DFT results

Formula, Symmetry, Theory, Result
MnZn, Pm-3m, PET-OMat-S (machine-learned potential), cell volume 27.22 Å³; number of formula units Z 1; volume per atom 13.61 Å³
La3Al3Ge2, Cmcm, r2SCAN meta-GGA, cell volume 816.0 Å³; number of atoms in the cell 32